First-principles data

1. SnSrTeO<sub>6</sub> (P312, trigonal): r2SCAN magnetization M 0.00 Bohr magnetons per atom